DFT results

Within r2SCAN meta-GGA, monoclinic SrPt2In2 (C2/m, no. 12) is found to have a colour CIELAB (L*) of 82, a colour CIELAB (a*) of 0.00, a colour CIELAB (b*) of 10 and a colour CIELAB (C*) of 10. The (10-10) facet of hexagonal ScAlO3 (P63cm, no. 185) was studied in r2SCAN meta-GGA, where its surface energy equals 1.46 J/m2. cubic GdAg6O8Cl (Fm-3m, no. 225) was studied in r2SCAN meta-GGA, where its colour CIELAB (L*) equals 61, its colour CIELAB (a*) equals -15, its colour CIELAB (b*) equals 3 and its colour CIELAB (C*) equals 15. Pb6HfO8 (Fm-3m) was studied in DSH+SOC, where its calculated smallest direct gap equals 0.682 eV. Within HSEsol, Na4Li2Cu4SiTe7 (C2221) is found to have a net moment of 0.00 μB/atom. monoclinic Pb3(PO4)2 (C2/c, no. 15) was studied in r2SCAN meta-GGA, where its highest phonon frequency equals 1100 cm-1, its highest longitudinal phonon frequency at gamma equals 1100 cm-1, its mean phonon frequency equals 395 cm-1, its Debye temperature of the mean phonon frequency equals 757 K, its widest phonon gap equals 316 cm-1 and its zero point energy equals 73.4 meV/atom. The H_i–B_Be center in wurtzite BeO was studied in HSE06 hybrid DFT, where its metastable transition level above valence band (+2/+1) equals 5.26 eV, its metastable transition level below conduction band (+2/+1) equals 4.32 eV, its metastable transition level above valence band (+1/0) equals 3.76 eV, its metastable transition level below conduction band (+1/0) equals 5.81 eV, its metastable transition level above valence band (0/-1) equals 8.13 eV and its metastable transition level below conduction band (0/-1) equals 1.45 eV. Within r2SCAN meta-GGA, monoclinic DyP5 (P21/m, no. 11) is found to have a volume of 20.3 Å³/atom. Within r2SCAN's bands fitted to HSE06's (with spin-orbit coupling), chalcopyrite CuBS2 (temperature: 600, bands: hse06, doping: 21) is found to have a band gap of the bands used, in HSE06 with spin-orbit coupling, negative for an overlap of 2.76 eV. Within r2SCAN meta-GGA, trigonal MnCoAs2 (P-3m1, no. 164) is found to have a unscreened plasma energy of free electrons of 4.85 eV, a least unscreened plasma energy over polarisations of 4.29 eV, a lowest plasmon of 19.49 eV, a plasmonic quality −ε1/ε2 at 633 nm of 0.05, a sunlight absorbed by an opaque piece of 43 % and a daylight through a 10 nm film of 26 %. Tl2AgHgCl6 (C2/m) was studied in r2SCAN+rVV10, where its field gradient Vzz (Tl) equals -3.06 ×10²¹ V/m² and its field gradient's asymmetry (Tl) equals 0.12. Within r2SCAN+rVV10 with HSE06 band edges, InGaSb2(100) [zincblende (110)] with a palladium silicide (10-10) overlayer (remark: this method failed a lab check: a barrier's change between two metals on one substrate) is found to have an electron barrier of -0.108 eV and a hole barrier of 0.221 eV. Within r2SCAN+SOC, cubic ZrIr7 (Fm-3m, no. 225) is found to have a density of states within about 0.2 eV of the Fermi level of 0.712 states/eV per atom. Within r2SCAN meta-GGA, tetragonal Y3Ni2Zn (P4/mmm, no. 123) is found to have an electrons per atom (filled shells, Y 4d) of 2.3, a band centre from the Fermi level (filled shells, Y 4d) of -2.00 eV, an electrons per atom (filled shells, Ni 3d) of 8.9, a band centre from the Fermi level (filled shells, Ni 3d) of -1.80 eV, an electrons per atom (filled shells, Zn 3d) of 9.9 and a band centre from the Fermi level (filled shells, Zn 3d) of -7.32 eV. Within r2SCAN+U, orthorhombic Pr3MoO7 (P212121, no. 19) is found to have a Neel temperature without 4f moments of 16 K, a mean field temperature without 4f moments of 64 K, a Curie Weiss temperature without 4f moments of -58 K, a magnon bandwidth of 34 meV, a fastest magnon speed of 19 km/s and a slowest magnon speed of 3.6 km/s. Ta2W2O11 (R-3m) was studied in HSE06 hybrid DFT, where its calculated least direct gap equals 4.34 eV, its calculated band gap with spin-orbit coupling equals 4.20 eV and its calculated least direct gap with spin-orbit coupling equals 4.20 eV. Pb2CdS3 (Imm2) was studied in r2SCAN+rVV10, where its calculated band gap equals 0.65 eV. Within r2SCAN+D4, the (0001) facet of rhombohedral TaSi2P4 (R3m, no. 160) is found to have a surface energy of 0.14 J/m2. trigonal LaAu2InO4 (P-3m1, no. 164) was studied in r2SCAN meta-GGA, where its lowest optical phonon at the zone centre (negative if imaginary) equals 20.53 cm⁻¹. Within r2SCAN meta-GGA, Sr3Au2O4 (C2/m) is found to have a volume of 17.9 Å³/atom. Within HSE06 hybrid DFT, tetragonal RaMg2OsH8 (P42/mmc, no. 131) is found to have a calculated least direct gap of 3.43 eV, a calculated band gap with spin-orbit coupling of 3.15 eV and a calculated least direct gap with spin-orbit coupling of 3.17 eV. S migration by the vacancy mechanism in V5S4 (I4/m) (path: the easiest that leads in all three directions) was studied in r2SCAN on a learned potential's paths, where its migration barrier in all three directions equals 3.38 eV. Within DFT (PBEsol), tetragonal Ni8Ag (I4/mmm, no. 139) is found to have a lattice constant a of 7.525 Å, a lattice constant c of 3.519 Å, a density of 9.623 g/cm³ and a mean distance to the nearest neighbour of 2.412 Å. rhombohedral Sc4Rh2PdCu (R-3m, no. 166) was studied in r2SCAN meta-GGA, where its interband ε2 (3 eV) equals 7.2 and its interband ε2 (5 eV) equals 14. Valence-band holes in orthorhombic CaMgSi (Pnma, no. 62) was studied in HSE06 + spin-orbit coupling, where its Seebeck coefficient at 600 K (doping 1e+19 per cm³) equals 247 μV/K, its Seebeck coefficient at 600 K (doping 1e+20 per cm³) equals 147 μV/K and its Seebeck coefficient at 600 K (doping 1e+21 per cm³) equals 68 μV/K. Fe21Ti9O40 (P1) was studied in r2SCAN+U, where its net moment equals 0.09 μB/atom. orthorhombic Al3Te3I (Pnma, no. 62) (at T = 300 K) was studied in r2SCAN+rVV10, where its lattice thermal conductivity equals 2.4 W/(m K), its isotopically pure lattice thermal conductivity equals 2.5 W/(m K), its lattice thermal conductivity in 100 nm grains equals 1.8 W/(m K), its lattice thermal diffusivity equals 2.1 mm²/s, its isochoric heat capacity equals 1.16 MJ/(m³ K) and its heat capacity weighted anharmonic linewidth percent of frequency equals 0.91. Within r2SCAN meta-GGA, tetragonal Sc5Mg2NiPd2 (P4/mbm, no. 127) is found to have a calculated band gap of 0.00 eV. rhombohedral Ca2NF (R-3m, no. 166) was studied in r2SCAN meta-GGA, where its mean Bader charge (Ca) equals 1.45 e, its mean Bader charge (N) equals -2.00 e and its mean Bader charge (F) equals -0.90 e. Within r2SCAN+U, tetragonal RaGdMn2O5 (P4/mmm, no. 123) is found to have a states at the Fermi level of 0.085 per eV per atom. tetragonal CeBi2O4Cl (P4/mmm, no. 123) was studied in HSE06 hybrid DFT, where its sizes of the largest moments within atomic spheres (Ce) equals 0.93 μB. monoclinic CoSiSe (P21/c, no. 14) was studied in r2SCAN+rVV10, where its density equals 6.22 g/cm³, its energy above competing phases equals 138 meV/atom and its cohesive energy equals 4.50 eV/atom.